crystal & symmetry & method & remark & result \\
\hline
ordered NaSn0.5Ge0.5F2Br & Pm, no. 6 & DFT (PBEsol) & - & cell volume (10 atoms) 196.1 Å³ \\
Cs2HgBr & Cmcm, no. 63 & DFT (PBEsol) & - & cell volume (16 atoms) 776.1 Å³; volume per atom 48.51 Å³ \\
CsLiAg2Te2 & P-3m1, no. 164 & SevenNet-0+D3(BJ) (machine-learned potential) & - & conventional cell volume 171.2 Å³; number of formula units Z 1 \\
HgZn4S3Se2 & I-4m2 & DFT (PBEsol) & - & cell volume V 431.9 Å³; number of formula units Z 2; volume per atom 21.59 Å³ \\
NaNpO2(CO3) & Pmn21, no. 31 & r2SCAN+U & - & cell volume V 227.5 Å³; number of formula units Z 2; volume per atom 14.22 Å³ \\
Ti3Ga2N & P4132, no. 213 & r2SCAN meta-GGA & - & cell volume (24 atoms) 319.3 Å³; volume per atom 13.30 Å³ \\
Ta2NiTeSe4 & Cmcm, no. 63 & r2SCAN+rVV10 & - & volume of the conventional unit cell (Z = 4) 738.6 Å³ \\
ScClIBr & C2 & HSE06+D3 & - & unit cell volume 549.1 Å³; number of atoms in the cell 16 \\
CaMgSbH & P-6m2 & DFT (PBEsol) & - & cell volume V (Z = 1) 80.42 Å³ \\
Ba2In & Pnma, no. 62 & r2SCAN+rVV10 & - & unit cell volume (Z = 4) 516.6 Å³ \\
In3GaSbAs3 & P3m1, no. 156 & r2SCAN meta-GGA & - & cell volume V 229.5 Å³; number of formula units Z 1; volume per atom 28.69 Å³ \\
HfZr2CrF12 & R-3m, no. 166 & DFT (PBEsol) & - & unit cell volume (hexagonal axes) 858.2 Å³; number of formula units Z 3 \\
wurtzite zinc selenide & - & DFT-LDA & - & unit cell volume 86.68 Å³; number of atoms in the cell 4 \\
HgO & P63mc & r2SCAN meta-GGA & doubtful: it relaxed to a cell whose proportions differ from the given one's by over 8% & unit cell volume (Z = 2) 68.36 Å³ \\
Cs2Np2F11 & Cm, no. 8 & r2SCAN meta-GGA & - & unit cell volume 572.7 Å³; number of formula units Z 2; volume per atom 19.09 Å³ \\
barium tellurate (BaTeO4) & F-43m, no. 216 & MACE-MPA-0 (machine-learned potential) & - & unit cell volume (Z = 4) 522.5 Å³ \\
CsRbLiSb & P21/m, no. 11 & DFT (PBEsol) & - & cell volume 317.5 Å³; number of atoms in the cell 8; volume per atom 39.69 Å³ \\
Na2LaSbTe4 & P2/m & PET-OMat-S (machine-learned potential) & - & unit cell volume (Z = 1) 271.1 Å³; volume per atom 33.89 Å³ \\
Fe2CoSn3 & Cmmm, no. 65 & r2SCAN meta-GGA & doubtful & volume of the conventional unit cell (Z = 2) 218.8 Å³; volume per atom 18.24 Å³ \\
WMo2 & P-3m1, no. 164 & DFT (PBEsol) & - & cell volume (3 atoms) 46.39 Å³ \\
Rb3Ba7Ni5Ir5O30 & R3m & r2SCAN meta-GGA & - & volume of the conventional unit cell (hexagonal axes) 2018 Å³; number of atoms in the cell 150; volume per atom 13.45 Å³ \\
Mg2CuZn3 & R-3m, no. 166 & r2SCAN meta-GGA & - & unit-cell volume (hexagonal axes, 18 atoms) 276.7 Å³ \\
Hf2ZrSe3Te3 & Cm, no. 8 & optB88-vdW & - & cell volume 516.5 Å³; number of formula units Z 2; volume per atom 28.69 Å³ \\
Ba4PtP & P2/m, no. 10 & DFT (PBEsol) & - & volume of the conventional unit cell (Z = 1) 273.7 Å³; volume per atom 45.61 Å³ \\
PbCuS2 & P4/mmm, no. 123 & DFT-LDA & - & cell volume V (Z = 1) 78.46 Å³ \\
BaSrLaWO6 & P222 & r2SCAN+U & - & cell volume 624.0 Å³; number of atoms in the cell 40; volume per atom 15.60 Å³ \\
YW2MoO8 & P2/c, no. 13 & r2SCAN+U & - & unit cell volume 295.2 Å³; number of formula units Z 2 \\
CuScS2 & P3m1, no. 156 & r2SCAN meta-GGA & - & conventional cell volume (Z = 1) 72.64 Å³; volume per atom 18.16 Å³ \\
WAg & Cmmm, no. 65 & EAM (force field) & - & unit cell volume (4 atoms) 68.08 Å³ \\
LuBeAsTe & P3m1, no. 156 & r2SCAN meta-GGA & - & unit cell volume 90.32 Å³; number of formula units Z 1 \\
cesium magnesium bromide (CsMgBr3) & P63/mmc, no. 194 & HSE06 hybrid DFT & - & unit cell volume 341.9 Å³; number of formula units Z 2; volume per atom 34.19 Å³ \\
TaNb2N3 & Amm2 & HSE12s & - & volume of the conventional unit cell 127.1 Å³; number of atoms in the cell 12 \\